Computed values

When Sn2Mg2AsP3 (No. 5) is calculated with r2SCAN meta-GGA, the crystal density is 3.67 g/cm^3, the formation energy ΔEcp relative to the most competing phases is 2 meV/atom and the E_coh per atom is 3.28 eV atom⁻¹. When a (001) slab of La6SiP4 (No. 63) (terminated by half a layer of LaSi, with La beneath) is calculated with r²SCAN+rVV10, the surface energy is 0.97 J/m². When IrFe3Sc2 (No. 194) is calculated with r2SCAN meta-GGA, the average volume per atom is 15.2 A^3/atom. When an isolated Au solute atom in Ti5Si (No. 155) is calculated with r2SCAN meta-GGA (remark: it replaces Si), the solution energy E_sol at solute saturation is 0.39 eV and the volume change of the host lattice is 5.2 Å³ per solute atom. When BiLa8P6S (No. 225) is calculated with r²SCAN, with independent particles, the extinction coefficient κ of the film at a wavelength of 193 nm is 2.12, the film refractive index at 193 nm is 2.08 and the thickness needed to block 193 nm light to OD 3 is 50 nm. We ran DFT-LDA on InCaCl3 (No. 63) and found that its average volume per atom is 25.5 A^3/atom. We ran r2SCAN meta-GGA on Zn4AgPt3Sr2 (No. 115) and found that its unscreened Drude plasma energy is 4.24 eV, its smallest principal Drude plasma energy ħω_p is 3.38 eV, its lowest plasmon frequency is 10.56 eV, its −ε1/ε2 at 633 nm is 0.61, its percentage of solar radiation absorbed by an opaque slab is 35 % and its luminous transmittance T_lum for a 10 nm thin film is 32 %. When GaTi2Zr (No. 123) is calculated with r2SCAN meta-GGA, the net spin moment is 0.00 μ_B/atom. When amorphous Si56Mg44 oxide is calculated with r²SCAN+rVV10 (remark: a learned potential made the glass), the volumetric mass density is 2.72 g/cm^3. When Pd3Fe5 (No. 2) is calculated with r2SCAN meta-GGA, the net spin moment is 1.97 μ_B/atom. We ran r²SCAN+U+rVV10 on CuPb2Cl6 (No. 14) and found that its energy above the hull (EAH) is 12 meV/atom, its crystal density is 5.20 g/cm^3 and its formation energy per atom including spin-orbit coupling is -1.093 eV atom⁻¹. When Bi2PrLi3 (No. 164) is calculated with HSE06 hybrid DFT, the 300 K thermoelectric power (TEP) without doping is -9 uV/K, the 600 K thermoelectric power (TEP) without doping is -6 uV/K and the 900 K thermoelectric power (TEP) without doping is -2 uV/K. When MgBa2As2 (No. 36) is calculated with r²SCAN+rVV10, the elastic shear modulus is 23.3 GPa, the elastic modulus (E) is 58.2 GPa, the ν is 0.25, the crystal density is 4.62 g/cm^3, the bulk modulus under hydrostatic loading is 38.5 GPa and the universal anisotropy index (5G_V/GR + KV/KR − 6) is 0.38. When Al2InScN4 (No. 166) is calculated with PBEsol on HSE06 bands + spin-orbit coupling, the μn (directional avg., T = 300 K) is 219.9 cm² V⁻¹ s⁻¹, the electron mobility (⊥ c, 300 K) is 239.5 cm² V⁻¹ s⁻¹, the 300 K electron mobility along the crystallographic c-axis is 180.8 cm² V⁻¹ s⁻¹, the average electron mobility μe parallel to the strain plane at 300 K is 239.5 cm² V⁻¹ s⁻¹, the electron drift mobility at 300 K, perpendicular to the strain plane is 180.8 cm² V⁻¹ s⁻¹ and the mobility of holes parallel to the basal plane at T = 300 K is 52.53 cm² V⁻¹ s⁻¹. When the (131) surface of Zn3V2O8 (Cmce) is calculated with r2SCAN meta-GGA, the surface energy is 0.69 J/m². When Be on Ga's site next to Si on Ga's site in β-Ga2O3 (C2/m) is calculated with HSE06 hybrid DFT, the pairing energy for Be_Ga^0 + Si_Ga^+1 -> (Be_Ga–Si_Ga)^+1 (positive = bound) is -0.02 eV and the pairing energy for Be_Ga^-1 + Si_Ga^+1 -> (Be_Ga–Si_Ga)^0 (positive = bound) is 0.35 eV. When MoU3Tl2O12 (No. 12) is calculated with r²SCAN+U, the magnetization is 0.070 T. When F_O in amorphous W25O75 (at.%) is calculated with HSE06 hybrid DFT (remark: this method missed its lab check; a learned potential made the glass), the σ of the vertical level E − EV over sites, q = 0 → +1 is 0.23 eV. We ran DFT (PBEsol) on PbMgS2 (No. 12) and found that its lowest optical-branch frequency at the BZ center (negative for an imaginary mode) is 39.05 cm-1, its average high-frequency dielectric constant is 9.461 and its directionally averaged long-wavelength refractive index is 3.076. When BiYOS2 (No. 129) is calculated with r²SCAN+rVV10, the main component Vzz of the EFG tensor at O is 0.66 ×10²¹ V/m², the (Vxx − Vyy)/Vzz at the O site is 0.00, the size of the O NMR quadrupolar coupling CQ is 0.408 MHz and the O NQR frequency ν_NQR (highest line) is 0.122 MHz. We ran r2SCAN meta-GGA on NbMnB4 (P6/mmm) and found that its magnetization is 0.63 T and its spin polarisation at the Fermi level is -3 %. We ran r2SCAN meta-GGA on Ir7Ni2Y3 (No. 166) and found that its hyperbolic spectral bandwidth Δ(ħω) is 0.00 eV and its average interband ε₂ between 800 and 2500 nm is 61. We ran r2SCAN meta-GGA on Sn2Pd9Hf (No. 123) and found that its CIELAB lightness L* is 83, its CIELAB a* (+ red, − green) is -4, its CIELAB yellow-blue coordinate b* is 1 and its CIE 1976 a,b chroma is 4. When Se_Al in Al2Ag2TeSe3 (No. 5) (defect formation energy minimized over growth conditions) is calculated with r²SCAN+rVV10 with HSE06 band edges (remark: further charges may be stable), the midgap formation energy is 2.46 eV. When ZnPd3La4 (No. 25) is calculated with r2SCAN meta-GGA, the second-order elastic constant C44 is 20.7 GPa, the second-order elastic constant C55 is 5.6 GPa and the second-order elastic constant C66 is 17.0 GPa. When C18H18Br2N2O2 (No. 2) (at p = 2 GPa) is calculated with r²SCAN+D3(BJ), the distance from bromine to the furthest atom in its first coordination sphere is 1.896 Å and the change in cell volume is -10.49 %. When a (11-22) slab of GaAgSr (No. 187) (GaAgSr-terminated, with GaAgSr beneath) is calculated with r2SCAN meta-GGA, the surface energy is 0.73 J/m². We ran r2SCAN meta-GGA on InPt4Pd4 (No. 139) and found that its mean Bader atomic volume of palladium is 14.8 Å³, its mean Bader atomic volume of platinum is 16.7 Å³ and its mean Bader atomic volume of indium is 13.4 Å³. When Hg2MgRb2Se4 (No. 12) is calculated with r²SCAN+rVV10, the size of the Mg NMR quadrupolar coupling CQ is 14.5 MHz and the Mg NQR frequency ν_NQR (highest line) is 4.34 MHz. We ran r2SCAN meta-GGA on Zn7Cu2Pd2 (No. 44) and found that its computed band-gap energy is 0.00 eV. We ran r²SCAN+D3(BJ) on TaSiTe (No. 129) and found that its a-axis lattice constant is 3.509 Å, its length of lattice vector c is 10.13 Å, its crystal density is 8.964 g/cm^3, its mean nearest-neighbour distance is 2.660 Å and its mean bond length at the Ta site for 8-fold coordination is 2.749 Å. When p-type conduction in Mo3CsSe3 (No. 176) is calculated with HSE06 + spin-orbit coupling, the Seebeck coefficient S at T = 600 K and doping concentration 1e+18 cm⁻³ is -3 uV/K, the Seebeck coefficient S at T = 600 K and doping concentration 1e+19 cm⁻³ is -1 uV/K and the Seebeck coefficient S at T = 600 K and doping concentration 1e+20 cm⁻³ is 2 uV/K.